DFT results

crystal & space group & functional & electronic permittivity by r2SCAN \\
\hline
AgIn5S8 & F-43m & r2SCAN & 7.01 \\